* CoGdGe₃ in No. 107: HSE06 magnetic moment 1.39 μ_B/atom
* V4Ru5Zn in P4/mmm: r²SCAN shortest V–Ru bond length 2.49 angstrom, shortest Ru–Zn bond length 2.65 angstrom
* BaPd2SnBi in P21/m: r²SCAN+rVV10 elastic modulus c44 16.9 GPa, elastic modulus c55 26.5 GPa, elastic modulus c66 16.1 GPa, elastic modulus c15 3.1 GPa, elastic modulus c25 -8.5 GPa
* C₁₆F₈I₂ in No. 14, at 2 GPa: r²SCAN+D3(BJ) computed minimum vertical band gap 2.184 eV
* AlFeGd₃S₇ in No. 173, calculated at 300 K: r²SCAN phonon frequency below which 50% of the heat is carried for a grain size of 100 nm 38 1/cm, phonon frequency below which 90% of the heat is carried for a grain size of 100 nm 155 1/cm
* V₂Au₂O₇ in No. 15: r²SCAN+U magnetic moment 0.00 μ_B/atom
* Ba2CoSi2O7 in C2/c: r²SCAN+U (remark: without LO-TO splitting) highest Γ-point phonon frequency 981 1/cm
* AlGa₂InP₄ in No. 121: SevenNet-0 (machine-learned potential) frequency of the lowest Γ-point optical mode (negative values denote imaginary frequencies) 88.05 1/cm
* ZnMgSe₂ in No. 26, Mg-site vanadium: HSE06 (+/0) thermodynamic transition level above the valence band edge 1.52 eV, (+/0) thermodynamic transition level below the conduction band edge 1.48 eV
* SrNaPO₄ in No. 62: r²SCAN avg. Bader charge (Na) 0.91 e, avg. Bader charge (Sr) 1.67 e, avg. Bader charge (P) 3.86 e, avg. Bader charge (O) -1.61 e
* Ce₂CmO₆ in No. 164: HSE06 computed smallest direct gap 0.57 eV
* Sr4BiTeSBr in I-4m2: r²SCAN+SOC E_f -1.91 eV/atom
* AlMn in No. 221, point defect Ir_Mn, 1 of 16 replaced: PBEsol+DMFT largest paramagnetic-state d-shell local moment at long times 2.093 μ_B, largest instantaneous d-electron local moment 2.639 μ_B
* Si5C in P-6m2: r²SCAN frequency of the lowest Γ-point optical mode (negative values denote imaginary frequencies) 74.59 1/cm
* CuAcSeO₆ in No. 149: mBEEF magnetic moment 0.22 μ_B/atom
* GaZn₃Ba₃ in No. 12: r²SCAN Fermi-level density of states 0.66 per eV per atom